First-principles data

| compound | symmetry | theory | result |
|---|---|---|---|
| Cu5Ag2 | I4/mmm | r2SCAN | ħω_p 8.58 eV; rms band velocity at the Fermi level 11.4 ×10⁵ m/s; ρ·λ 7.76 ×10⁻¹⁶ Ω m²; minimum plasma energy ħω_p 8.10 eV; maximum Drude plasma frequency 8.81 eV; product of bulk resistivity and mean free path (ρ<sub>0λ</sub>) along the optimal axis 7.20 ×10⁻¹⁶ Ω m² |
| Ba<sub>4</sub>GaO | Pmn2<sub>1</sub>, No. 31 | r2SCAN | ħω_p 1.56 eV; rms band velocity at the Fermi level 2.56 ×10⁵ m/s; ρ·λ 58.4 ×10⁻¹⁶ Ω m²; minimum plasma energy ħω_p 1.27 eV; maximum Drude plasma frequency 1.71 eV; product of bulk resistivity and mean free path (ρ<sub>0λ</sub>) along the optimal axis 47.0 ×10⁻¹⁶ Ω m² |
| La4IrS3 | Cmmm | r2SCAN+rVV10 | ħω_p 2.63 eV; rms band velocity at the Fermi level 3.31 ×10⁵ m/s; ρ·λ 25.3 ×10⁻¹⁶ Ω m²; minimum plasma energy ħω_p 2.18 eV; maximum Drude plasma frequency 3.17 eV; product of bulk resistivity and mean free path (ρ<sub>0λ</sub>) along the optimal axis 18.0 ×10⁻¹⁶ Ω m² |
| SrLa<sub>4</sub>As<sub>5</sub> | Immm, No. 71 | r2SCAN+rVV10 | ħω_p 2.25 eV; rms band velocity at the Fermi level 2.88 ×10⁵ m/s; ρ·λ 30.9 ×10⁻¹⁶ Ω m²; minimum plasma energy ħω_p 1.81 eV; maximum Drude plasma frequency 2.54 eV; product of bulk resistivity and mean free path (ρ<sub>0λ</sub>) along the optimal axis 24.4 ×10⁻¹⁶ Ω m² |
| Zr<sub>2</sub>PbC MAX phase | - | r2SCAN | ħω_p 4.89 eV; rms band velocity at the Fermi level 6.53 ×10⁵ m/s; ρ·λ 14.1 ×10⁻¹⁶ Ω m²; minimum plasma energy ħω_p 2.74 eV; maximum Drude plasma frequency 5.66 eV; product of bulk resistivity and mean free path (ρ<sub>0λ</sub>) along the optimal axis 10.7 ×10⁻¹⁶ Ω m² |
| Ag2ICl2 | Immm | r2SCAN+rVV10 | ħω_p 2.68 eV; rms band velocity at the Fermi level 4.32 ×10⁵ m/s; ρ·λ 31.6 ×10⁻¹⁶ Ω m²; minimum plasma energy ħω_p 0.73 eV; maximum Drude plasma frequency 4.51 eV; product of bulk resistivity and mean free path (ρ<sub>0λ</sub>) along the optimal axis 11.4 ×10⁻¹⁶ Ω m² |
| TiIrPd | Cmcm, No. 63 | r2SCAN | ħω_p 4.16 eV; rms band velocity at the Fermi level 3.79 ×10⁵ m/s; ρ·λ 12.0 ×10⁻¹⁶ Ω m²; minimum plasma energy ħω_p 3.99 eV; maximum Drude plasma frequency 4.47 eV; product of bulk resistivity and mean free path (ρ<sub>0λ</sub>) along the optimal axis 11.3 ×10⁻¹⁶ Ω m² |
| V<sub>5</sub>Ir | Cmmm, No. 65 | r2SCAN | ħω_p 5.20 eV; rms band velocity at the Fermi level 4.54 ×10⁵ m/s; ρ·λ 8.82 ×10⁻¹⁶ Ω m²; minimum plasma energy ħω_p 4.79 eV; maximum Drude plasma frequency 5.59 eV; product of bulk resistivity and mean free path (ρ<sub>0λ</sub>) along the optimal axis 7.53 ×10⁻¹⁶ Ω m² |
| Y<sub>2</sub>PdZn<sub>3</sub> | Pmm2, No. 25 | r2SCAN | ħω_p 4.59 eV; rms band velocity at the Fermi level 5.26 ×10⁵ m/s; ρ·λ 13.0 ×10⁻¹⁶ Ω m²; minimum plasma energy ħω_p 4.21 eV; maximum Drude plasma frequency 5.07 eV; product of bulk resistivity and mean free path (ρ<sub>0λ</sub>) along the optimal axis 10.4 ×10⁻¹⁶ Ω m² |
| Pt<sub>2</sub>GeBi<sub>3</sub> | Pm, No. 6 | r2SCAN+rVV10 | ħω_p 4.48 eV; rms band velocity at the Fermi level 8.17 ×10⁵ m/s; ρ·λ 20.6 ×10⁻¹⁶ Ω m²; minimum plasma energy ħω_p 3.53 eV; maximum Drude plasma frequency 5.03 eV; product of bulk resistivity and mean free path (ρ<sub>0λ</sub>) along the optimal axis 15.9 ×10⁻¹⁶ Ω m² |
| ZnIn<sub>5</sub> | C2/m, No. 12 | r2SCAN | ħω_p 9.57 eV; rms band velocity at the Fermi level 14.1 ×10⁵ m/s; ρ·λ 7.94 ×10⁻¹⁶ Ω m²; minimum plasma energy ħω_p 8.93 eV; maximum Drude plasma frequency 10.37 eV; product of bulk resistivity and mean free path (ρ<sub>0λ</sub>) along the optimal axis 6.95 ×10⁻¹⁶ Ω m² |
| La<sub>2</sub>Rh<sub>2</sub>Cu | C2/c, No. 15 | r2SCAN | ħω_p 2.87 eV; rms band velocity at the Fermi level 3.38 ×10⁵ m/s; ρ·λ 21.9 ×10⁻¹⁶ Ω m²; minimum plasma energy ħω_p 2.69 eV; maximum Drude plasma frequency 3.10 eV; product of bulk resistivity and mean free path (ρ<sub>0λ</sub>) along the optimal axis 20.3 ×10⁻¹⁶ Ω m² |
| CaLaPdSi<sub>3</sub> | Fmmm, No. 69 | r2SCAN | ħω_p 1.88 eV; rms band velocity at the Fermi level 3.84 ×10⁵ m/s; ρ·λ 58.6 ×10⁻¹⁶ Ω m²; minimum plasma energy ħω_p 1.58 eV; maximum Drude plasma frequency 2.33 eV; product of bulk resistivity and mean free path (ρ<sub>0λ</sub>) along the optimal axis 41.0 ×10⁻¹⁶ Ω m² |
| V<sub>2</sub>MoPt | P4/mmm, No. 123 | r2SCAN | ħω_p 4.72 eV; rms band velocity at the Fermi level 3.78 ×10⁵ m/s; ρ·λ 9.55 ×10⁻¹⁶ Ω m²; minimum plasma energy ħω_p 4.28 eV; maximum Drude plasma frequency 5.50 eV; product of bulk resistivity and mean free path (ρ<sub>0λ</sub>) along the optimal axis 7.43 ×10⁻¹⁶ Ω m² |
| MoRh<sub>6</sub>Pd | P4/mmm, No. 123 | r2SCAN | ħω_p 5.81 eV; rms band velocity at the Fermi level 4.41 ×10⁵ m/s; ρ·λ 6.93 ×10⁻¹⁶ Ω m²; minimum plasma energy ħω_p 5.06 eV; maximum Drude plasma frequency 6.15 eV; product of bulk resistivity and mean free path (ρ<sub>0λ</sub>) along the optimal axis 6.27 ×10⁻¹⁶ Ω m² |
| La<sub>4</sub>Ga<sub>3</sub>Ge | Pmm2, No. 25 | r2SCAN | ħω_p 2.25 eV; rms band velocity at the Fermi level 3.01 ×10⁵ m/s; ρ·λ 32.3 ×10⁻¹⁶ Ω m²; minimum plasma energy ħω_p 1.57 eV; maximum Drude plasma frequency 3.16 eV; product of bulk resistivity and mean free path (ρ<sub>0λ</sub>) along the optimal axis 17.2 ×10⁻¹⁶ Ω m² |
| Ni<sub>4</sub>InSb<sub>12</sub> | Im-3, No. 204 | r2SCAN | ħω_p 3.81 eV; rms band velocity at the Fermi level 4.65 ×10⁵ m/s; ρ·λ 17.0 ×10⁻¹⁶ Ω m² |
| SrAlGeF | P4/nmm | r2SCAN | ħω_p 0.89 eV; rms band velocity at the Fermi level 2.92 ×10⁵ m/s; ρ·λ 221 ×10⁻¹⁶ Ω m²; minimum plasma energy ħω_p 0.09 eV; maximum Drude plasma frequency 1.09 eV; product of bulk resistivity and mean free path (ρ<sub>0λ</sub>) along the optimal axis 148 ×10⁻¹⁶ Ω m² |
| Ti<sub>3</sub>IrPd<sub>2</sub> | P4/mmm, No. 123 | r2SCAN | ħω_p 4.34 eV; rms band velocity at the Fermi level 3.48 ×10⁵ m/s; ρ·λ 9.54 ×10⁻¹⁶ Ω m²; minimum plasma energy ħω_p 3.74 eV; maximum Drude plasma frequency 4.60 eV; product of bulk resistivity and mean free path (ρ<sub>0λ</sub>) along the optimal axis 8.55 ×10⁻¹⁶ Ω m² |
| La<sub>6</sub>P<sub>2</sub>Te<sub>3</sub>S | C2/m, No. 12 | r2SCAN+rVV10 | ħω_p 2.85 eV; rms band velocity at the Fermi level 4.69 ×10⁵ m/s; ρ·λ 29.9 ×10⁻¹⁶ Ω m²; minimum plasma energy ħω_p 2.21 eV; maximum Drude plasma frequency 3.20 eV; product of bulk resistivity and mean free path (ρ<sub>0λ</sub>) along the optimal axis 25.0 ×10⁻¹⁶ Ω m² |
| Rh3Sb | Pm-3m | r2SCAN | ħω_p 3.58 eV; rms band velocity at the Fermi level 4.47 ×10⁵ m/s; ρ·λ 17.4 ×10⁻¹⁶ Ω m² |
| Sc<sub>6</sub>N<sub>5</sub> | C2/m, No. 12 | r2SCAN | ħω_p 3.00 eV; rms band velocity at the Fermi level 4.68 ×10⁵ m/s; ρ·λ 26.3 ×10⁻¹⁶ Ω m²; minimum plasma energy ħω_p 2.86 eV; maximum Drude plasma frequency 3.24 eV; product of bulk resistivity and mean free path (ρ<sub>0λ</sub>) along the optimal axis 22.4 ×10⁻¹⁶ Ω m² |
| SnTaS<sub>2</sub> | P-6m2, No. 187 | r2SCAN | ħω_p 4.37 eV; rms band velocity at the Fermi level 7.93 ×10⁵ m/s; ρ·λ 23.2 ×10⁻¹⁶ Ω m²; minimum plasma energy ħω_p 2.42 eV; maximum Drude plasma frequency 5.08 eV; product of bulk resistivity and mean free path (ρ<sub>0λ</sub>) along the optimal axis 17.8 ×10⁻¹⁶ Ω m² |
| Sc<sub>2</sub>NiIr | P4/mmm, No. 123 | r2SCAN | ħω_p 5.59 eV; rms band velocity at the Fermi level 6.48 ×10⁵ m/s; ρ·λ 10.4 ×10⁻¹⁶ Ω m²; minimum plasma energy ħω_p 4.72 eV; maximum Drude plasma frequency 5.97 eV; product of bulk resistivity and mean free path (ρ<sub>0λ</sub>) along the optimal axis 9.16 ×10⁻¹⁶ Ω m² |